Within r2SCAN meta-GGA, amorphous Fe–Al–B (72 at.% Fe, 5 at.% Al and 23 at.% B) (remark: a learned potential made the glass) is found to have a vibrational entropy at room temperature of 2.84 k_B per atom and a vibrational zero-point energy of 52.1 meV/atom.

Within r2SCAN+rVV10, Zn2LaCa2Si2 (R-3m, rhombohedral) is found to have an energy above the ground-state hull of 53 meV/atom, a crystal binding energy relative to isolated atoms of 3.63 eV atom⁻¹, an electronic density of states at the Fermi level N(EF) of 0.53 per eV per atom, a bare Sommerfeld coefficient of 8.68 mJ/(mol K²) and a ρ of 3.79 g cm⁻³.

Within r2SCAN+rVV10, BiSnAsS (Pmm2, orthorhombic) is found to have an energy above the ground-state hull of 75 meV/atom, a crystal binding energy relative to isolated atoms of 3.25 eV atom⁻¹, an electronic density of states at the Fermi level N(EF) of 0.06 per eV per atom, a bare Sommerfeld coefficient of 0.60 mJ/(mol K²), a ρ of 6.92 g cm⁻³ and a formation energy with SOC of -0.173 eV atom⁻¹.

NbHf3CN2 (Imm2, orthorhombic) was studied in PBEsol+DMFT, where its Sommerfeld coefficient equals 6.965 mJ/(mol K²).

AuSc4SiC2 (P-6m2, hexagonal) was studied in r2SCAN meta-GGA, where its energy above the ground-state hull equals 72 meV/atom, its crystal binding energy relative to isolated atoms equals 5.60 eV atom⁻¹, its electronic density of states at the Fermi level N(EF) equals 0.51 per eV per atom, its bare Sommerfeld coefficient equals 9.60 mJ/(mol K²), its ρ equals 5.39 g cm⁻³ and its formation energy with SOC equals -0.669 eV atom⁻¹.

GdYN2 (R-3m) was studied in r2SCAN meta-GGA, where its energy above the ground-state hull equals 3 meV/atom, its crystal binding energy relative to isolated atoms equals 6.30 eV atom⁻¹, its electronic density of states at the Fermi level N(EF) equals 0.006 per eV per atom, its bare Sommerfeld coefficient equals 0.060 mJ/(mol K²) and its ρ equals 7.57 g cm⁻³.

Ti3P-type Nb3Si (P4_2/n, tetragonal) was studied in DFT (PBEsol), where its superconducting gap Δ equals 0.047 meV, its London penetration depth λL equals 110 nm, its SC coherence length (ξ) equals 720 nm, its Sommerfeld constant γ including the electron-phonon factor (1 + λ) equals 7.4 mJ/(K² mol of formula units), its D(EF) including both spins equals 0.56 per eV per atom and its Drude plasma frequency equals 2.1 eV. Experiment gives Nb3Si (A15, Pm-3n) a Sommerfeld coefficient of 24 mJ/(mol K²).

HfNi4Au (F-43m) was studied in r2SCAN meta-GGA, where its energy above the ground-state hull equals 0.0 meV/atom, its crystal binding energy relative to isolated atoms equals 5.16 eV atom⁻¹, its electronic density of states at the Fermi level N(EF) equals 0.62 per eV per atom, its bare Sommerfeld coefficient equals 8.70 mJ/(mol K²), its ρ equals 13.17 g cm⁻³ and its formation energy with SOC equals -0.438 eV atom⁻¹.

Within r2SCAN meta-GGA, Zn3NiY3 (Imm2, orthorhombic) is found to have an energy above the ground-state hull of 36 meV/atom, a crystal binding energy relative to isolated atoms of 3.44 eV atom⁻¹, an electronic density of states at the Fermi level N(EF) of 0.78 per eV per atom, a bare Sommerfeld coefficient of 12.88 mJ/(mol K²) and a ρ of 5.80 g cm⁻³.

Ga2PtCa (Cmcm, orthorhombic) was studied in r2SCAN meta-GGA, where its energy above the ground-state hull equals 0.0 meV/atom, its crystal binding energy relative to isolated atoms equals 4.21 eV atom⁻¹, its electronic density of states at the Fermi level N(EF) equals 0.42 per eV per atom, its bare Sommerfeld coefficient equals 3.96 mJ/(mol K²), its ρ equals 8.17 g cm⁻³ and its formation energy with SOC equals -0.844 eV atom⁻¹.

Within r2SCAN meta-GGA, Al2Sn(BO3)2F2 (I41/amd) is found to have a constant-volume heat capacity at 50 K of 23 J/(mol K), a constant-volume heat capacity at 100 K of 70 J/(mol K), a constant-volume heat capacity at 200 K of 152 J/(mol K), a constant-volume heat capacity at 298 K of 204 J/(mol K), a constant-volume heat capacity at 600 K of 276 J/(mol K) and a constant-volume heat capacity at 1000 K of 304 J/(mol K).

Within r2SCAN meta-GGA, Pd13V3 (Amm2, orthorhombic) is found to have an energy above the ground-state hull of 21 meV/atom, a crystal binding energy relative to isolated atoms of 4.42 eV atom⁻¹, an electronic density of states at the Fermi level N(EF) of 0.73 per eV per atom, a bare Sommerfeld coefficient of 27.7 mJ/(mol K²) and a ρ of 10.88 g cm⁻³.

Within r2SCAN+rVV10, In3Se (R-3m, rhombohedral) is found to have an energy above the ground-state hull of 50 meV/atom, a crystal binding energy relative to isolated atoms of 2.94 eV atom⁻¹, an electronic density of states at the Fermi level N(EF) of 0.35 per eV per atom, a bare Sommerfeld coefficient of 3.32 mJ/(mol K²) and a ρ of 6.73 g cm⁻³.

SnTi2N (P6_3/mmc, hexagonal) was studied in PBEsol+DMFT, where its Sommerfeld coefficient equals 8.744 mJ/(mol K²).

CoMnV6 (P4/mmm, tetragonal) was studied in r2SCAN meta-GGA, where its energy above the ground-state hull equals 51 meV/atom, its crystal binding energy relative to isolated atoms equals 4.58 eV atom⁻¹, its electronic density of states at the Fermi level N(EF) equals 0.58 per eV per atom, its bare Sommerfeld coefficient equals 10.88 mJ/(mol K²) and its ρ equals 6.97 g cm⁻³.

Within PET-OMat, harmonic, at constant volume, on a structure that the potential relaxed and DFT didn't, ErH6B (Pban, orthorhombic) is found to have a MLIP harmonic CV(298 K) of 80.8 J/(mol K).